Computed values

| formula | method | remark | work of separation [J/m²] |
|---|---|---|---|
| Fm-3m Pd(111) on P-3m1 Ba5Nb4O15(0001) | r2SCAN+rVV10 | this method failed a lab check: work of separation | 0.76 |